{"compound": "orthorhombic AlN", "space_group": "Pbca", "method": "r²SCAN", "net magnetic moment μ [μ_B/atom]": 0.0}
{"compound": "rhombohedral Y8SbTe4Se3", "space_group": "R-3m", "method": "r2SCAN+rVV10", "Im ε_inter at ħω = 3 eV": 4.2, "Im ε_inter at ħω = 5 eV": 8.1}